Calculated properties

[r2SCAN+rVV10 shifted to the HSE06 gap] C10H12Br2O2 [P-1]: index of refraction at 589 nm along a principal axis tilted 23° from a = 1.69, refractive index at 22° from [001] at a wavelength of 589 nm = 1.90, real part of the refractive index at 589 nm with the electric field 22° off the b axis = 2.03
[r2SCAN+U+rVV10] Ag2FeBr4 [I-42m]: distance to the convex hull = 80 meV/atom, crystallographic density D_x = 4.77 g/cm³
[r²SCAN] CoNi2Pd [R3m]: ε_1 at 633 nm = -18, ε″(633 nm) = 25
[HSE12] V4CdO10 [Amm2]: total magnetic moment per atom = 0.13 μB/atom
[r2SCAN+rVV10 with HSE06 band edges] CaMg2As2(10-11)/potassium nitrate (11-20) interface: valence band discontinuity ΔE_v (positive if higher in the film) = 4.46 eV, conduction band discontinuity ΔE_c (positive if higher in the film) = 1.25 eV
[r²SCAN] BaZnGa6 [P4/mmm]: minimum Ga–Ga interatomic distance = 2.58 Å, minimum Zn–Ga interatomic distance = 2.64 Å, minimum Ba–Ga interatomic distance = 3.46 Å
[HSE06] amorphous Nb2O5, Ta on Nb's site, mean over sites (remark: this method failed its lab check; a learned potential made the glass): ε(1+/0) − E_v = 0.95 eV, donor ionization energy (1+/0) = 3.37 eV
[r2SCAN+SOC] CsK2TlCl4 [P2/m], +0.8% biaxial strain in the (001) plane: cell volume per atom = 34.6 Å³/atom